{"compound": "LaAlIrO₆", "space_group": "P-31c", "method": "r2SCAN", "Curie Weiss temperature [K]": -213}